Computed values

With DFT (PBEsol), we obtain for substitutional chlorine on the selenium site in rhombohedral Cu₃NbSeTe₃ in R3m (1 in every 4 substituted) a ΔE_sub of 1.0 eV.
Calculations on substitutional indium on the lead site (site 1 of 2) in monoclinic Pb₃Cd₂S₅ in C2/m (1 in every 9 substituted) with DFT (PBEsol) yield a ΔE_sub of 0.4 eV.
Calculations on S substituting for Te (site 3 of 4) in Zn2SeTe in P3m1 (1 in 12) with r2SCAN meta-GGA yield a ΔE_sub of -0.8 eV.
Calculations on substitutional manganese on the sodium site in juangodoyite Na₂CuC₂O₆ (1 in every 8 substituted) with DFT (PBEsol) yield a ΔE_sub of 1.9 eV.
With DFT-LDA, we obtain for substitutional cadmium on the zinc site in trigonal Mg₂ZnSb₂ in P3m1 (1 in every 9 substituted) (remark: doubtful: it includes the strain energy of another functional's geometry) a ΔE_sub of -0.1 eV.
With MS-B86bl, we obtain for substitutional zirconium on the niobium site (12-fold site) in tetragonal Nb₅Se₄ in I4/m (1 in every 15 substituted) (remark: doubtful: it includes the strain energy of another functional's geometry) a ΔE_sub of -0.3 eV.
Calculations on substitutional ruthenium on the iridium site (site 1 of 2) in trigonal SrIr₂P₂ in P3₂ (1 in every 18 substituted) with DFT-LDA (remark: doubtful: it includes the strain energy of another functional's geometry) yield a ΔE_sub of 0.3 eV.
Calculations on substitutional mercury on the zinc site (site 3 of 3) in hexagonal Zn₇Al in P-6m2 (1 in every 21 substituted) with HSE06 hybrid DFT (remark: doubtful: it includes the strain energy of another functional's geometry) yield a ΔE_sub of 0.2 eV.
With r2SCAN meta-GGA, we obtain for Zr substituting for Ta (site 1 of 4) in Ta5Mo3 in I4mm (1 in 20) a ΔE_sub of 0.7 eV.
Calculations on Rb substituting for Cs in Cs2SrCdAs2 in P-4m2 (1 in 8) with DFT (PBEsol) yield a ΔE_sub of 0.1 eV.
Calculations on substitutional lead on the tantalum site in rhombohedral Ba₂LaTaO₆ in R-3 (1 in every 4 substituted) with r2SCAN meta-GGA yield a ΔE_sub of 9.8 eV.
With r2SCAN meta-GGA, we obtain for substitutional calcium on the iron site in L12 Ni₃Fe in Pm-3m (1 in every 8 substituted) (remark: doubtful: it includes the strain energy of another functional's geometry) a ΔE_sub of 1.8 eV.